compound, space group, method, result
orthorhombic RbHg2, "Imma, orthorhombic", r²SCAN, electric field gradient V_zz at Rb 1.04 ×10²¹ V/m²; quadrupole asymmetry parameter for rubidium 0.35; magnitude of C_Q(Rb) 3.36 MHz; position of the highest-frequency peak in the rubidium NQR spectrum 1.71 MHz
tetragonal Rb2RhBr2Cl4, "I4/mmm, tetragonal", r²SCAN+rVV10, electric field gradient V_zz at Br 39.5 ×10²¹ V/m²; quadrupole asymmetry parameter for bromine 0.00; magnitude of C_Q(Br) 295 MHz; position of the highest-frequency peak in the bromine NQR spectrum 147 MHz; electric field gradient V_zz at Cl 20.2 ×10²¹ V/m²; quadrupole asymmetry parameter for chlorine 0.14
monoclinic Fe2Rh6Pd, "C2/m, monoclinic", r²SCAN, electric field gradient V_zz at Fe -1.19 ×10²¹ V/m²; quadrupole asymmetry parameter for iron 0.45; electric field gradient V_zz at Pd -1.14 ×10²¹ V/m²; quadrupole asymmetry parameter for palladium 0.20; magnitude of C_Q(Pd) 18.2 MHz; position of the highest-frequency peak in the palladium NQR spectrum 5.42 MHz
Y2Au4ZnSi3, P-4m2, r²SCAN, electric field gradient V_zz at Y 3.59 ×10²¹ V/m²; quadrupole asymmetry parameter for yttrium 0.70; electric field gradient V_zz at Zn -2.60 ×10²¹ V/m²; quadrupole asymmetry parameter for zinc 0.00; magnitude of C_Q(Zn) 7.66 MHz; position of the highest-frequency peak in the zinc NQR spectrum 2.30 MHz